DFT results

## rhombohedral ordered Cs₀.₁₂₅Rb₀.₅K₀.₃₇₅F (R-3m, no. 166)
r2SCAN results
magnitude of CQ(K): 1.24 MHz
K NQR frequency ν_NQR (highest line): 0.622 MHz

## triclinic Li₂Fe₂Si₄O₁₁ (P-1, no. 2)
r²SCAN+U results
spin splitting between the valence band edges: 1.16 eV
width of the fully spin-polarized energy window above the CBM: 0.11 eV

## orthorhombic indium phosphate (010)/tetragonal germanium dioxide (101) interface
r²SCAN+rVV10 results
work of interfacial separation: 0.651 J/m2
shortest film–substrate distance: 1.87 Å
dipole-induced potential shift at the interface: -0.229 eV

## Ba2Pt (R-3m)
r²SCAN+rVV10 results
nearest-neighbour Ba–Pt distance: 3.12 Å